Simulation summary

## Au₃Sb₂ (C2/c)
r2SCAN meta-GGA results
maximum ρλ over the transport axes: 23.5 ×10⁻¹⁶ Ω m²

## FeMn₃Te₆ (R3)
r2SCAN meta-GGA results
maximum ρλ over the transport axes: 49.4 ×10⁻¹⁶ Ω m²
transport spin polarization: 76 %